DFT results

According to r2SCAN+rVV10, Cs2AgHgF6 (space group I4/mmm) has a unit-cell volume (Z = 2) of 368.4 Å³.

At the PBEsol level, Sr3ZnO (space group Pm-3m) shows a unit-cell volume (5 atoms) of 132.6 Å³ and a volume per atom of 26.52 Å³.

According to PBE, SmFe2Zn (space group Pnma) has a unit-cell volume of 283.2 Å³ and a number of atoms in the cell of 16.

At the r2SCAN level, Al2ZrN3 (space group Immm) shows a unit-cell volume of 117.8 Å³ and a number of atoms in the cell of 12.

According to r2SCAN+rVV10, barium titanium borate (space group P6_3/m) has a unit-cell volume of 239.0 Å³ and a number of atoms in the cell of 20.

According to PBEsol, RhAuPb4 (space group I422) has a unit-cell volume (12 atoms) of 282.6 Å³.

At the B3LYP level, tungstic oxide (space group P-42_1m) shows a unit-cell volume (16 atoms) of 227.3 Å³.

According to PBEsol, ordered BaSe0.8Te0.2 (space group I4/m) has a unit-cell volume (20 atoms) of 729.4 Å³ and a volume per atom of 36.47 Å³.

According to r2SCAN, Ti2Co (space group I4/mmm) has a unit-cell volume of 86.64 Å³ and a number of atoms in the cell of 6.

According to PBEsol, In2AlNAs2 (space group I-4m2) has a unit-cell volume (12 atoms) of 260.0 Å³.

According to PET-MAD-S 1.6+D3(BJ) (machine-learned potential), SnGe2N4 (space group P2_1/m) has a unit-cell volume of 190.9 Å³ and a number of atoms in the cell of 14.

At the r2SCAN+rVV10 level, Zn2SeS (space group P-4m2) shows a unit-cell volume of 83.44 Å³ and a number of formula units Z of 1.

According to r2SCAN, SrMg5Ge3 (space group Cmcm) has a unit-cell volume of 829.4 Å³ and a number of atoms in the cell of 36.

At the r2SCAN+D3(BJ) level, α-silver gallate (space group R-3m) shows a unit-cell volume (hexagonal axes) of 142.0 Å³ and a number of formula units Z of 3.

At the r2SCAN level, EuBiV2O8 (space group I-4m2) shows a unit-cell volume of 339.6 Å³ and a number of formula units Z of 2.

At the PBE level, TaNbN2 (space group P31m) shows a unit-cell volume of 138.6 Å³ and a number of formula units Z of 3.

At the r2SCAN+U level, Pb3W2Tc2O13 (space group Fmm2) shows a unit-cell volume of 1022 Å³, a number of atoms in the cell of 80 and a volume per atom of 12.77 Å³.

According to r2SCAN0, BGO (space group I-43d) has a unit-cell volume of 1160 Å³ and a number of atoms in the cell of 76.

According to PBEsol, VSn2 (space group Fddd) has a unit-cell volume (Z = 16) of 942.7 Å³ and a volume per atom of 19.64 Å³.

At the r2SCAN level, Pd2PoO4 (space group I4_1/a) shows a unit-cell volume of 341.6 Å³ and a number of formula units Z of 4.

According to optB86b-vdW, PtNiSi (space group P4/nmm) has a unit-cell volume (6 atoms) of 76.85 Å³.

At the PET-OMat-S (machine-learned potential) level, BaNi2Ge2 (space group Fmmm) shows a unit-cell volume (Z = 4) of 411.0 Å³.

At the PBEsol level, BaGa2SiN4 (space group I-42m) shows a unit-cell volume (Z = 2) of 204.9 Å³.

According to AM05, In2AlN2Sb (space group P3m1) has a unit-cell volume of 228.4 Å³ and a number of formula units Z of 2.